Calculated properties

r²SCAN + spin-orbit coupling gives Zn₂In₂S₅ (space group R3m) (remark: The undoped crystal's own electrons and holes change the coefficient by 10 μV/K or more up to 10¹⁹ per cm³ at 600 K and up to 10¹⁹ at 900 K, and the second set's often at heavier doping and lower temperature too. Those values, of which some even have their sign reversed, hang on the gap, and on giving electrons and holes the same relaxation time. r2SCAN usually makes a gap too narrow. HSE06 gives these bands a gap of 0.85 eV) a thermoelectric power of the undoped crystal at 300 K with density-of-states scattering of -604 μV/K, a thermoelectric power of the undoped crystal at 600 K with density-of-states scattering of -307 μV/K and a thermoelectric power of the undoped crystal at 900 K with density-of-states scattering of -210 μV/K.
HSE06 + spin-orbit coupling gives Cu₂BeSiSe₄ (space group I-42m) a thermoelectric power of the undoped crystal at 900 K with density-of-states scattering of -452 μV/K.
HSE06 + spin-orbit coupling gives AuGeAs (space group C2) a thermoelectric power of the undoped crystal at 300 K with density-of-states scattering of -417 μV/K, a thermoelectric power of the undoped crystal at 600 K with density-of-states scattering of -118 μV/K and a thermoelectric power of the undoped crystal at 900 K with density-of-states scattering of -20 μV/K.
DFT-HSE06 predicts that half-Heusler DyNiBi has a thermoelectric power of the undoped crystal at 300 K with density-of-states scattering of 481 μV/K, a thermoelectric power of the undoped crystal at 600 K with density-of-states scattering of 254 μV/K and a thermoelectric power of the undoped crystal at 900 K with density-of-states scattering of 176 μV/K.
HSE06 + spin-orbit coupling gives AgIn₂AsS₂ (space group I-4m2) a thermoelectric power of the undoped crystal at 600 K with density-of-states scattering of -640 μV/K and a thermoelectric power of the undoped crystal at 900 K with density-of-states scattering of -416 μV/K.
r²SCAN + spin-orbit coupling gives SrAg₆F₈ (space group R-3) (remark: The undoped crystal's own electrons and holes change the coefficient by 10 μV/K or more up to 10¹⁸ per cm³ at 600 K and up to 10¹⁹ at 900 K, and the second set's often at heavier doping and lower temperature too. Those values, of which some even have their sign reversed, hang on the gap, and on giving electrons and holes the same relaxation time. r2SCAN usually makes a gap too narrow. HSE06 gives these bands a gap of 2.39 eV; The holes are so heavy that they may hop rather than move in bands, which the calculation assumes) a thermoelectric power of the undoped crystal at 900 K with density-of-states scattering of -581 μV/K.
HSE06 + spin-orbit coupling gives SrZrN₂ (space group R-3m) a thermoelectric power of the undoped crystal at 600 K with density-of-states scattering of -378 μV/K and a thermoelectric power of the undoped crystal at 900 K with density-of-states scattering of -365 μV/K.
r²SCAN + spin-orbit coupling predicts that antifluorite dimagnesium germanide (space group Fm-3m) (remark: The undoped crystal's own electrons and holes change the coefficient by 10 μV/K or more up to 10¹⁹ per cm³ at 600 K and up to 10²⁰ at 900 K, and the second set's often at heavier doping and lower temperature too. Those values, of which some even have their sign reversed, hang on the gap, and on giving electrons and holes the same relaxation time. r2SCAN usually makes a gap too narrow. HSE06 gives these bands a gap of 0.44 eV) has a thermoelectric power of the undoped crystal at 300 K with density-of-states scattering of -384 μV/K, a thermoelectric power of the undoped crystal at 600 K with density-of-states scattering of -246 μV/K and a thermoelectric power of the undoped crystal at 900 K with density-of-states scattering of -180 μV/K.
r²SCAN + spin-orbit coupling gives ordered Cd₀.₈Zn₀.₂S (space group R3m) a thermoelectric power of the undoped crystal at 900 K with density-of-states scattering of -886 μV/K.
r²SCAN + spin-orbit coupling predicts that PtGeSeS₂ (space group C2/m) (remark: The undoped crystal's own electrons and holes change the coefficient by 10 μV/K or more up to 10¹⁸ per cm³ at 900 K, and the second set's often at heavier doping and lower temperature too. Those values hang on the gap, and on giving electrons and holes the same relaxation time. r2SCAN usually makes a gap too narrow. HSE06 gives these bands a gap of 1.72 eV) has a thermoelectric power of the undoped crystal at 600 K with density-of-states scattering of -800 μV/K and a thermoelectric power of the undoped crystal at 900 K with density-of-states scattering of -563 μV/K.
r²SCAN + spin-orbit coupling gives tantalum triselenide (space group P2₁/m) (remark: The undoped crystal's own electrons and holes change the coefficient by 10 μV/K or more up to 10²⁰ per cm³ at 300 K, up to 10²¹ at 600 K and up to 10²¹ at 900 K, and the second set's often at heavier doping and lower temperature too. Those values hang on the overlap, and on giving electrons and holes the same relaxation time. r2SCAN can close a real gap. HSE06 gives these bands no gap) a thermoelectric power of the undoped crystal at 300 K with density-of-states scattering of -52 μV/K, a thermoelectric power of the undoped crystal at 600 K with density-of-states scattering of -73 μV/K and a thermoelectric power of the undoped crystal at 900 K with density-of-states scattering of -75 μV/K.
r²SCAN + spin-orbit coupling gives CdAlBiTe (space group R3m) (remark: The undoped crystal's own electrons and holes change the coefficient by 10 μV/K or more up to 10¹⁸ per cm³ at 300 K, up to 10¹⁹ at 600 K and up to 10¹⁹ at 900 K, and the second set's often at heavier doping and lower temperature too. Those values, of which some even have their sign reversed, hang on the gap, and on giving electrons and holes the same relaxation time. r2SCAN can close a real gap. HSE06 gives these bands a gap of 0.08 eV) a thermoelectric power of the undoped crystal at 600 K with density-of-states scattering of -54 μV/K and a thermoelectric power of the undoped crystal at 900 K with density-of-states scattering of -36 μV/K.
HSE06 + spin-orbit coupling predicts that trigonal trimagnesium dibismuthide has a thermoelectric power of the undoped crystal at 300 K with density-of-states scattering of -33 μV/K, a thermoelectric power of the undoped crystal at 600 K with density-of-states scattering of -48 μV/K and a thermoelectric power of the undoped crystal at 900 K with density-of-states scattering of -48 μV/K.
r²SCAN + spin-orbit coupling gives ZnSnSbAs (space group R3m) (remark: The undoped crystal's own electrons and holes change the coefficient by 10 μV/K or more up to 10¹⁹ per cm³ at 300 K, up to 10²⁰ at 600 K and up to 10²⁰ at 900 K, and the second set's often at heavier doping and lower temperature too. Those values, of which some even have their sign reversed, hang on the overlap, and on giving electrons and holes the same relaxation time. r2SCAN can close a real gap. HSE06 gives these bands a gap of 0.24 eV) a thermoelectric power of the undoped crystal at 300 K with density-of-states scattering of 8 μV/K, a thermoelectric power of the undoped crystal at 600 K with density-of-states scattering of -31 μV/K and a thermoelectric power of the undoped crystal at 900 K with density-of-states scattering of -46 μV/K.
r²SCAN + spin-orbit coupling gives digallium pentatelluride (space group Cmc2₁) (remark: The undoped crystal's own electrons and holes change the coefficient by 10 μV/K or more up to 10¹⁹ per cm³ at 900 K, and the second set's often at heavier doping and lower temperature too. Those values hang on the gap, and on giving electrons and holes the same relaxation time. r2SCAN usually makes a gap too narrow) a thermoelectric power of the undoped crystal at 600 K with density-of-states scattering of -256 μV/K and a thermoelectric power of the undoped crystal at 900 K with density-of-states scattering of -253 μV/K.
HSE06 + spin-orbit coupling predicts that ordered CdTe₀.₂₅Se₀.₇₅ (space group P-43m) has a thermoelectric power of the undoped crystal at 900 K with density-of-states scattering of -668 μV/K.
HSE06 + spin-orbit coupling gives SrAl₂Ge₂ (space group P-3m1) a thermoelectric power of the undoped crystal at 300 K with density-of-states scattering of -3 μV/K, a thermoelectric power of the undoped crystal at 600 K with density-of-states scattering of -16 μV/K and a thermoelectric power of the undoped crystal at 900 K with density-of-states scattering of -29 μV/K.
r²SCAN + spin-orbit coupling predicts that AgInHfS₄ (space group Imma) (remark: The undoped crystal's own electrons and holes change the coefficient by 10 μV/K or more up to 10¹⁸ per cm³ at 900 K, and the second set's often at heavier doping and lower temperature too. Those values hang on the gap, and on giving electrons and holes the same relaxation time. r2SCAN usually makes a gap too narrow. HSE06 gives these bands a gap of 1.55 eV) has a thermoelectric power of the undoped crystal at 600 K with density-of-states scattering of -792 μV/K and a thermoelectric power of the undoped crystal at 900 K with density-of-states scattering of -537 μV/K.
HSE06 + spin-orbit coupling gives Li₄Ba₃Sn₈ (space group C2/m) a thermoelectric power of the undoped crystal at 300 K with density-of-states scattering of -7 μV/K, a thermoelectric power of the undoped crystal at 600 K with density-of-states scattering of -10 μV/K and a thermoelectric power of the undoped crystal at 900 K with density-of-states scattering of -13 μV/K.
r²SCAN + spin-orbit coupling gives AuInO₂ (space group R-3m) (remark: The undoped crystal's own electrons and holes change the coefficient by 10 μV/K or more up to 10¹⁸ per cm³ at 300 K, up to 10²⁰ at 600 K and up to 10²⁰ at 900 K, and the second set's often at heavier doping and lower temperature too. Those values hang on the gap, and on giving electrons and holes the same relaxation time. r2SCAN usually makes a gap too narrow. HSE06 gives these bands a gap of 0.95 eV) a thermoelectric power of the undoped crystal at 300 K with density-of-states scattering of -338 μV/K, a thermoelectric power of the undoped crystal at 600 K with density-of-states scattering of -195 μV/K and a thermoelectric power of the undoped crystal at 900 K with density-of-states scattering of -150 μV/K.
r²SCAN + spin-orbit coupling gives scheelite-type silver pertechnetate a thermoelectric power of the undoped crystal at 900 K with density-of-states scattering of -920 μV/K.
HSE06 + spin-orbit coupling predicts that CuHg₂GaS₄ (space group I-4) has a thermoelectric power of the undoped crystal at 600 K with density-of-states scattering of -785 μV/K and a thermoelectric power of the undoped crystal at 900 K with density-of-states scattering of -507 μV/K.
r²SCAN + spin-orbit coupling gives ordered CdGe₀.₅Si₀.₅As₂ (space group I-4) (remark: The undoped crystal's own electrons and holes change the coefficient by 10 μV/K or more up to 10¹⁸ per cm³ at 900 K, and the second set's often at heavier doping and lower temperature too. Those values hang on the gap, and on giving electrons and holes the same relaxation time. r2SCAN usually makes a gap too narrow. HSE06 gives these bands a gap of 1.01 eV) a thermoelectric power of the undoped crystal at 600 K with density-of-states scattering of -516 μV/K and a thermoelectric power of the undoped crystal at 900 K with density-of-states scattering of -334 μV/K.
HSE06 + spin-orbit coupling predicts that BaMgSnSb₂ (space group Cmc2₁) has a thermoelectric power of the undoped crystal at 300 K with density-of-states scattering of -11 μV/K, a thermoelectric power of the undoped crystal at 600 K with density-of-states scattering of -23 μV/K and a thermoelectric power of the undoped crystal at 900 K with density-of-states scattering of -31 μV/K.
HSE06 + spin-orbit coupling predicts that WMo₂S₆ (space group P3m1) has a thermoelectric power of the undoped crystal at 900 K with density-of-states scattering of 483 μV/K.